Formula & Symmetry & Case & Functional & Remark & Calculated energy band gap [eV] \\
\hline
thallium nickel chromium chloride (TlNiCrCl$_{6}$) & #149 & - & r²SCAN+U+rVV10 & - & 2.49 \\
Li$_{3}$Mg$_{2}$BrO$_{6}$ & #12 & - & r²SCAN & - & 2.78 \\
CdSbO2Cl & C2/m & - & r²SCAN+D3(BJ)-ATM & - & 2.22 \\
SnSbF$_{5}$ & #57 & - & r²SCAN+rVV10 & - & 4.52 \\
Rb$_{3}$Gd(PO$_{4}$)$_{2}$ & #164 & - & HSE06 & - & 6.42 \\
SmLi3As2 & P-3m1 & - & HSE06 & 4f levels left out & 0.52 \\
Co-Ru-Ni-Al compound CoRuNiAl & #129 & 1:1 superlattice & PBEsol & - & 0.00 \\
Ca$_{3}$Ga$_{2}$Ge$_{3}$O$_{12}$ garnet & - & - & HSE06 & - & 5.12 \\
C$_{16}$H$_{6}$S$_{6}$ & #15 & at a pressure of 6 GPa & HSE06+D3(BJ) & - & 1.54 \\
gaspéite (NiCO$_{3}$) & - & - & PBEsol & not the ground state & 0.81 \\
PHF4 & P212121 & - & HSE06 & - & 9.68 \\
Lu3As2Bi & P-3m1 & - & HISS & - & 0.00 \\